Calculated properties

Formula  Symmetry  Theory  Result
monoclinic MoF3 (molybdenum fluoride)  C2/m, no. 12  rVV10  conventional cell volume 192.8 Å³; number of atoms in the cell 16
orthorhombic MgMnP (magnesium manganese phosphide)  Pnma, no. 62  DFT-r2SCAN  conventional cell volume (12 atoms) 183.6 Å³
TiMn2Pt3  Cmmm  DFT-r2SCAN  conventional cell volume 358.8 Å³; number of formula units Z 4; volume per atom 14.95 Å³
orthorhombic GaAl6SbAs6  Imm2, no. 44  GFN1-xTB (tight binding)  conventional cell volume (28 atoms) 630.5 Å³
rhombohedral GaAl3Sb4 (gallium aluminum antimonide)  R3m, no. 160  DFT-PBEsol  conventional cell volume (hexagonal axes) 699.7 Å³; number of formula units Z 3; volume per atom 29.15 Å³
tetragonal RaBaSb (radium barium antimonide)  I4/mmm, no. 139  r2SCAN+rVV10  conventional cell volume 536.0 Å³; number of formula units Z 4; volume per atom 44.67 Å³
tetragonal CuAl5Te8 (copper aluminum telluride)  P-42m, no. 111  r2SCAN+rVV10  conventional cell volume 422.7 Å³; number of formula units Z 1
tetragonal Pb2SnZrS2O4  I4/m, no. 87  MACE-MPA-0 (machine-learned potential)  conventional cell volume (20 atoms) 350.6 Å³
trigonal Zn5SeS4  P3m1, no. 156  DFT-r2SCAN  conventional cell volume 404.0 Å³; number of atoms in the cell 20
monoclinic LaBiCu2S4 (lanthanum bismuth copper sulfide)  P21, no. 4  DFT-r2SCAN  conventional cell volume (Z = 2) 333.3 Å³
tetragonal Zn2HfGeO6  P42/mcm, no. 132  DFT-r2SCAN  conventional cell volume 228.2 Å³; number of formula units Z 2
tetragonal Al3GaTe4 (aluminum gallium telluride)  I-42m, no. 121  PET-OMAD-S (machine-learned potential)  conventional cell volume (16 atoms) 415.9 Å³
rocksalt CdTe  -  PET-OMAD-S (machine-learned potential)  conventional cell volume (Z = 4) 215.3 Å³; volume per atom 26.92 Å³
orthorhombic intermetallic Nb3Ru  Cmcm, no. 63  PET-OMAD-S (machine-learned potential)  conventional cell volume 261.7 Å³; number of atoms in the cell 16
orthorhombic NaBeN (sodium beryllium nitride)  Cmce, no. 64  r2SCAN+rVV10  conventional cell volume 256.1 Å³; number of formula units Z 8
tetragonal intermetallic Fe2Co5Ga  P4/mmm, no. 123  DFT-r2SCAN  conventional cell volume (8 atoms) 91.60 Å³; volume per atom 11.45 Å³
Ba2LuBiO6  R-3  DFT-r2SCAN  conventional cell volume (hexagonal axes) 465.0 Å³; number of atoms in the cell 30
tetragonal ZrNbCN  P4/mmm, no. 123  DFT-r2SCAN  conventional cell volume (Z = 1) 47.08 Å³
CmAs  Fm-3m  DFT-r2SCAN  conventional cell volume 209.5 Å³; number of atoms in the cell 8
trigonal BaCaAu2Ge2 (barium calcium gold germanide)  P-3m1, no. 164  DFT-r2SCAN  conventional cell volume 145.3 Å³; number of formula units Z 1
orthorhombic intermetallic Hf6Co4Cu5Au  Amm2, no. 38  DFT-PBEsol  conventional cell volume (Z = 2) 486.7 Å³; volume per atom 15.21 Å³
GaAlN2  P4/mmm  DFT-PBEsol  conventional cell volume 35.50 Å³; number of formula units Z 1; volume per atom 8.875 Å³
rhombohedral Sc2GeTe  R3m, no. 160  DFT (LDA)  conventional cell volume (hexagonal axes) 262.9 Å³; number of atoms in the cell 12
monoclinic Mo2CoAs3 (molybdenum cobalt arsenide)  C2/m, no. 12  r2SCAN+rVV10  conventional cell volume 382.3 Å³; number of atoms in the cell 24